DFT results

PET-OMAD-S (machine-learned potential) predicts that tetragonal Mg2AgGaTe4 in #121 has a lowest ω_opt(Γ) (< 0 if imaginary) of 41.01 cm-1, a mean coefficient of linear thermal expansion at T = 300 K of 6.690 10⁻⁶/K, a Grüneisen parameter at 300 K of 0.625, a heat capacity at 300 K under constant pressure of 191.12 J/(mol K) and a third-law entropy at 298.15 K of 333.44 J/(mol K).
DFT (r2SCAN) predicts that V2Co2Au in P4/mbm has a hull distance of 119 meV atom⁻¹, a cohesive energy E_c of 4.47 eV per atom, a DOS(E_F) of 0.80 per eV per atom, a γ_band of 9.40 mJ/(mol K²), a density of 10.84 g/cc and a SOC-corrected formation energy of -0.041 eV per atom.
PBEsol+DMFT predicts that L10 CoPt ((001) plane strained biaxially by +4.5%) has an electronic specific heat coefficient of 56.68 mJ/(mol K²).
DFT (r2SCAN) gives tetragonal NbV2Ga in #123 a hull distance of 85 meV atom⁻¹, a cohesive energy E_c of 4.86 eV per atom, a DOS(E_F) of 0.52 per eV per atom, a γ_band of 4.92 mJ/(mol K²) and a density of 7.17 g/cc.